Calculated properties

Crystal & Space group & System & Method & Result \\
\hline
KAgO & I4/mmm & - & r2SCANh & total magnetic moment per atom 0.0 μ_B/atom \\
TaNbC & P3m1 & - & WC & density of states N(E) averaged over approximately E$_{F}$ ± 0.2 eV 0.300 states/eV per atom \\
KCrF$_{4}$ & P4/mmm & - & r2SCAN with spin-orbit coupling in second variation & orbital contribution μ$_{L}$ to the moment of the most magnetic atom in r²SCAN -0.029 μB \\
Cs7Fe4As4Br5 & P4/mmm & double counting: following, kelvin: 600 & PBEsol+DMFT at 600 K, paramagnetic & paramagnetic DMFT band gap 0.0 eV; maximum persistent local magnetic moment along one axis in the paramagnetic state (DMFT) 3.5 μB; max. local √⟨m_z²⟩ (DMFT) 3.61 μB \\